DFT results

| Crystal | Symmetry | System | Theory | Remark | Result |
|---|---|---|---|---|---|
| Zn4PbGeO8 | C2/m | - | HSE06 | - | calculated band gap E_g 2.28 eV |
| Gd3TaO7 | Pnma | - | r²SCAN | - | C11 277 GPa; C12 118 GPa; C13 71.5 GPa; C22 277 GPa; C23 92.4 GPa; C33 163 GPa |
| PtAu2Zn | P4mm | substitutional Ni on the Zn site (Ni_{Zn}), 1 out of 8 | mBEEF | doubtful: it includes the strain energy of another functional's geometry | substitution energy 0.83 eV |
| Dy6NpO12 | R-3 | - | r²SCAN | - | cell volume per atom 13.9 Å³ per atom |
| FeZn5 | Cm | - | r²SCAN | - | magnetic moment at the Fe site 2.61 μB |
| EuY | P-3m1 | - | r²SCAN | - | shear elastic modulus 19 GPa; Young's modulus 47 GPa |
| MgGeSb2 | I-42d | O on Sb's site | r2SCAN+rVV10 with HSE06 band edges | - | no. of unpaired e⁻ (charge +1) 0.00; no. of unpaired e⁻ (charge 0) 1; no. of unpaired e⁻ (charge -1) 0.00 |
| NiC2N2Se2 | C2/m | - | LDA | - | calculated band gap E_g 0.00 eV |
| ordered Hg0.2Cd0.8S | R3m | absolute temperature 300 K | r2SCAN+rVV10 | - | 50% quantile of the κ_L-weighted phonon frequency distribution for a 100 nm grain size 55 cm^-1; 90% quantile of the κ_L-weighted phonon frequency distribution for a 100 nm grain size 121 cm^-1 |
| BiAlS2 | C2/c | - | r²SCAN | - | electronic density of states N(E_F) with SO coupling 0.12 per eV per atom |
| BaLaBiCuO5 | P4mm | - | r2SCAN+U | - | bismuth 6s occupation number per atom 1.7; barycentre of the filled part of the Bi 6s band referenced to the valence band edge E_v -8.74 eV; bismuth 6p occupation number per atom 1.4; barycentre of the filled part of the Bi 6p band referenced to the valence band edge E_v -4.30 eV; copper 3d occupation number per atom 9.2; barycentre of the filled part of the Cu 3d band referenced to the valence band edge E_v -4.22 eV |
| C4H14Li2O12P4 | C2/c | holes | r2SCAN with spin–orbit coupling | - | thermopower at 900 K for a doping level of 1e+18 cm⁻³ 814 μV K⁻¹; thermopower at 900 K for a doping level of 1e+19 cm⁻³ 616 μV K⁻¹; thermopower at 900 K for a doping level of 1e+20 cm⁻³ 417 μV K⁻¹; thermopower at 900 K for a doping level of 1e+21 cm⁻³ 220 μV K⁻¹ |
| Ti2Co2Pt2ZnAl | P-4m2 | - | r²SCAN | metallic, and in good metals electrons carry most of the heat | Pugh ratio (K/G) 2.25; longitudinal elastic wave velocity (v_l) 5.34 km s⁻¹; transverse elastic wave velocity v_t 2.82 km s⁻¹; average sound velocity 3.15 km s⁻¹; Debye temperature 391 K; minimum lattice thermal conductivity κ_min 1.1 W m-1 K-1 |
| Na2InBiI6 | R3 | under biaxial strain of -0.5% in the (0001) plane | mBEEF | - | conduction-band effective mass 0.82 m_e |
| TaAu5 | C2/m | under biaxial strain of -1.5% in the (001) plane | PBEsol | - | softest optical mode frequency at q = 0 (negative if unstable) 33.28 cm^-1 |
| AuPd2 | I4/mmm | - | r²SCAN | - | electronic DOS in a window of about ±0.2 eV centered on the Fermi energy 1.266 states/eV per atom; Fermi velocity averaged over the Fermi surface 3.045 10⁵ m/s |